When hydrogen on an interstitial interface site of a MoSi2(110) film on Si(001) (1.12×10¹⁴ per cm²) is calculated with hybrid DFT (HSE06) (remark: an idealized interface; the same calculation in r2SCAN failed its lab check), the energy of segregation from the silicon interior to the interface is -1.85 eV, the impurity segregation energy (interface minus bulk MoSi2) is -1.29 eV, the dopant energy difference (MoSi2 interior minus Si interior) is -0.56 eV and the n-type SBH modulation by the interfacial dopant, relative to the undoped contact is -0.03 eV.
We ran DFT (r2SCAN) on 2H delafossite YCuO2 (+1.6% uniaxial strain along [0001], other dimensions held) and found that its computed lowest direct band-gap energy E_dir is 3.036 eV.
We ran r2SCAN+rVV10 with HSE06 band edges on the Fd-3m silicon(111)/R-3m bismuth telluride (0001) interface and found that its valence-band edge of the film above that of the substrate is 0.370 eV and its conduction-band edge of the film above that of the substrate is 1.22 eV.
When C12H18BaN8O10 (C2) is calculated with r2SCAN+rVV10, the nearest-neighbour N–H distance is 1.02 Å, the nearest-neighbour C–H distance is 1.08 Å, the nearest-neighbour O–N distance is 1.23 Å, the nearest-neighbour C–O distance is 1.26 Å, the nearest-neighbour C–N distance is 1.32 Å and the shortest C–C distance is 1.37 Å.
We ran G0W0+BSE on AgCaAsS4 (I-4) and found that its E_b (lowest direct exciton) is 0.587 eV, its energy of the first bright exciton is 2.918 eV and its index of refraction at 589 nm (excitons included) is 2.528.
When Fm-3m Co2FeAl(110) on top of Pm-3m PrCd(110), lattice match 4 is calculated with r2SCAN+rVV10, the interface separation energy is 2.84 J m-2, the minimum interfacial distance is 2.71 Å and the junction contact potential is 1.45 eV.
When Ti4CrPd3 (P4/mmm) is calculated with DFT (r2SCAN), the lightness in the CIE L*a*b* color space is 76, the CIE 1976 a* coordinate is 3, the b* is 3 and the colour coordinate C* (CIELAB) is 4.
We ran DFT (r2SCAN) on TbAu3Al7 (R-3c) and found that its reflectance at 450 nm is 57 %, its reflectance at 550 nm is 58 %, its reflectance at 633 nm is 59 % and its reflectance at 650 nm is 58 %.
When WO3 (P21/c) is measured, the electron mass is 0.9 m_e (298 K, approximate value). We ran DFT (r2SCAN) on WO3 (Pbcn) and found that its effective mass of electrons is 0.45 mₑ.
When AuAsSe (Pca2_1) is calculated with HSE06 + spin-orbit coupling, the intrinsic σ/τ along the a axis at 600 K is 0.0097 ×10¹⁸ per Ω m s, the intrinsic σ/τ along the a axis at 900 K is 0.17 ×10¹⁸ per Ω m s, the b-axis electrical conductivity per relaxation time σ/τ of the undoped material at 600 K is 0.0063 ×10¹⁸ per Ω m s, the b-axis electrical conductivity per relaxation time σ/τ of the undoped material at 900 K is 0.12 ×10¹⁸ per Ω m s, the conductivity-to-relaxation-time ratio (undoped, c direction, 600 K) is 0.011 ×10¹⁸ per Ω m s and the conductivity-to-relaxation-time ratio (undoped, c direction, 900 K) is 0.18 ×10¹⁸ per Ω m s.
Experimentally, unstrained ZrS3 (ZrSe3 type, P21/m) has a smallest direct gap of 2.57 eV (single crystal, E perpendicular to b, optical absorption). When ZrS3 (P2_1/m) (-2% uniaxial strain along [100]) is calculated with HSE06+D3, the computed lowest direct band-gap energy E_dir is 2.088 eV, the strain energy per atom is 3.082 meV/atom and the uniaxial stress σ (positive in tension) is -2.280 GPa.
We ran DFT (r2SCAN) on ZrAgAu (Imm2) and found that its free-carrier plasma frequency is 4.14 eV, its v_F,rms is 4.96 ×10⁵ m/s, its figure of merit ρ_0λ is 14.8 ×10⁻¹⁶ Ω m², its lowest free-carrier plasma energy is 3.15 eV, its largest principal plasma frequency is 5.24 eV and its ρλ product along the best axis is 9.60 ×10⁻¹⁶ Ω m².
When Ba2TcSe4 (I4/mmm) is calculated with DFT (r2SCAN), the DOS within ~0.2 eV of E_F is 0.576 states/eV per atom.
We ran DFT (r2SCAN) on Pd3AgZn4 (Pmmm) and found that its computed energy gap is 0.00 eV.
When La3Si2O8Cl (C2/c) is calculated with DFT (r2SCAN), the root-mean-square displacement of La along one axis at 298 K is 0.077 Å, the root-mean-square displacement of Si along one axis at 298 K is 0.070 Å, the root-mean-square displacement of O along one axis at 298 K is 0.092 Å and the root-mean-square displacement of Cl along one axis at 298 K is 0.194 Å.
We ran r2SCAN+rVV10 on a Cl-for-O substitution (Cl_O) (2-fold site) in KN2O2SF5 (P2_1/m) (1 in 8) and found that its total spin magnetic moment of the cell is 1 μ_B and its largest atomic spin magnetic moment is 0.309 μ_B.
We ran DFT (r2SCAN) on MgY2Ag (P4mm) and found that its DOS within ~0.2 eV of E_F is 1.230 states/eV per atom, its mean Fermi velocity ⟨v_F⟩ is 2.575 10⁵ m/s and its total-energy difference E − E_P4/mmm is 108.6 meV/atom.
When a B-for-Si substitution (B_Si) (site 1 of 6) in ordered Sn0.5Si3Ge1.5C2 (P1) (1 in 18) is calculated with r2SCAN+SOC (remark: doubtful: it includes the strain energy of another functional's geometry), the substitution energy E_sub is 1.55 eV.
When Ca2MnP2 (Ibam) is calculated with r2SCAN + spin-orbit coupling, the anisotropy constant K is 0.030 MJ/m³ and the magnetocrystalline anisotropy energy is 0.021 meV per magnetic atom.
We ran r2SCAN+rVV10 on La2CoSi (R3m) and found that its energy barrier for interlayer sliding is 2.31 meV/Å^2 and its interlayer sliding barrier (at the harder gap if there are two) is 2.31 meV/Å^2.
When Re2O5(SO4)2 (Pba2) is calculated with r2SCAN+rVV10, the band-gap shift per unit pressure is -5.6 meV/GPa, the computed band gap volume deformation potential is 0.11 eV, the computed dE_g^dir/d ln V is 0.11 eV and the bulk modulus −V(∂P/∂V) is 20.4 GPa.
We ran DD-RSH-CAM on a Li-for-Sr substitution (Li_Sr) in SrHfO3 (Pnma) and found that its photoluminescence linewidth at 300 K for recombination of a conduction-band electron with the defect in charge state 0 is 0.71 eV.
When a (11-22) slab of BaMg2 (P6_3/mmc) is calculated with DFT (r2SCAN), the work function φ is 2.74 eV.
When KCrF3 (C2/m) is calculated with r2SCAN+U and HSE06, the vibrational frequency with the highest IR intensity is 509 cm⁻¹, the infrared intensity I_IR of the strongest IR-active phonon is 255 km/mol, the combined IR intensity of all vibrational modes is 1105 km/mol and the highest LO frequency of the IR-active modes is 593 cm⁻¹.
When FeSi4P4 (P1) is calculated with HSE06 + spin-orbit coupling, the electrical conductivity per relaxation time σ/τ of the undoped material at 900 K is 0.00015 ×10¹⁸ per Ω m s.
When Na2ScInS4 (P2/m) is calculated with r2SCAN+rVV10, the average volume per atom is 20.3 Å³/atom.
We ran DFT (r2SCAN) on LaY4P5 (Immm) and found that its interband contribution to ε_2 at 0.5 eV is 1.5, its interband contribution to ε_2 at 0.75 eV is 5.3, its interband contribution to ε_2 at 1 eV is 9.0, its interband contribution to ε_2 at 1.25 eV is 9.2, its interband contribution to ε_2 at 1.5 eV is 9.7 and its interband contribution to ε_2 at 2 eV is 9.4.
We ran DFT (r2SCAN) on CsPb2NpO6 (R3) and found that its energy above the convex hull is 119 meV/atom, its cohesive energy E_c is 4.76 eV/atom, its volumetric mass density is 7.18 g cm⁻³ and its SOC-corrected formation energy is -1.970 eV/atom.
We ran DFT (r2SCAN) on Rb2AgNp3O12 (R-3m) and found that its effective mass of electrons in the (001) plane is 22 mₑ.
We ran hybrid DFT (HSE06) on Li32Hf16AsN31 (P3m1) and found that its computed E_gap with SO coupling is 2.43 eV.
When Mg4VPd15 (P4/mmm) is calculated with DFT (r2SCAN), the logarithmic volume derivative of the magnetic moment is 1.85 and the bulk modulus −V(∂P/∂V) is 150 GPa.
We ran DFT (r2SCAN) on Rb3SiH7 (P4/mbm) and found that its energy separation between the two highest valence bands is 0.05 eV.